First-principles data

PBEsol+DMFT gives Zr4CoIr [I422] a γ of 18.708 mJ/(mol K²).

PBEsol+DMFT gives RhSn2 [Cmce, #64] (ε_[100] = -1%, uniaxial) a γ of 2.106 mJ/(mol K²).

r²SCAN predicts that AlNiS2 [I212121, #24] has a heat capacity at 50 K and constant volume of 18.8 J/(mol K), a heat capacity at 100 K and constant volume of 43.2 J/(mol K), a heat capacity at 200 K and constant volume of 73.2 J/(mol K), a heat capacity at 298 K and constant volume of 85.6 J/(mol K), a heat capacity at 600 K and constant volume of 96.0 J/(mol K) and a heat capacity at 1000 K and constant volume of 98.4 J/(mol K).

r²SCAN predicts that Cr4GaNb [F-43m, #216] has an energy above hull (E_hull) of 307 meV/atom, a cohesive energy of 3.71 eV/atom, a N(EF) of 0.40 per eV per atom, a bare electronic specific heat coefficient γ of 5.70 mJ/(mol K²) and a crystallographic density Dx of 7.84 g/cm3.

PBEsol+DMFT predicts that CoLiPbZr [P42/mmc, #131] has a γ of 11.148 mJ/(mol K²).

r²SCAN gives Ga3Hf2Rh [Cm, #8] an energy above hull (E_hull) of 62 meV/atom, a cohesive energy of 5.09 eV/atom, a N(EF) of 0.46 per eV per atom, a bare electronic specific heat coefficient γ of 6.48 mJ/(mol K²), a crystallographic density Dx of 10.98 g/cm3 and an E_form (SOC) of -0.644 eV/atom.

r²SCAN predicts that Cu6Sn5 with Pt on 2 of 12 Cu sites and Ga on 1 of 10 Sn sites has a reaction volume change ΔV/V0 (elements → compound) of -5.82 %, a formation energy of -0.165 eV/atom and an energy relative to competing phases of 0.019 eV/atom.

r²SCAN gives Pd7Sc4Si2 [Pbam, #55] an energy above hull (E_hull) of 9 meV/atom, a cohesive energy of 5.11 eV/atom, a N(EF) of 0.44 per eV per atom, a bare electronic specific heat coefficient γ of 13.4 mJ/(mol K²) and a crystallographic density Dx of 7.70 g/cm3.

PBEsol+DMFT gives a sheet of CoPtSe4 [C2/m] (2 layers) a γ of 10.008 mJ/(mol K²).

r²SCAN gives Cu15Ga4Si [P4/mmm, #123] an energy above hull (E_hull) of 16 meV/atom, a cohesive energy of 3.81 eV/atom, a N(EF) of 0.26 per eV per atom, a bare electronic specific heat coefficient γ of 12.2 mJ/(mol K²) and a crystallographic density Dx of 8.70 g/cm3.

r²SCAN gives Cd2PbTh [P4/mmm, #123] an energy above hull (E_hull) of 15 meV/atom, a cohesive energy of 2.99 eV/atom, a N(EF) of 0.47 per eV per atom, a bare electronic specific heat coefficient γ of 4.48 mJ/(mol K²), a crystallographic density Dx of 10.34 g/cm3 and an E_form (SOC) of -0.281 eV/atom.

r²SCAN gives Hf5Fe3 [P4/mmm] an energy above hull (E_hull) of 93 meV/atom, a cohesive energy of 5.78 eV/atom, a N(EF) of 0.64 per eV per atom, a bare electronic specific heat coefficient γ of 12.08 mJ/(mol K²), a crystallographic density Dx of 12.61 g/cm3 and an E_form (SOC) of -0.062 eV/atom.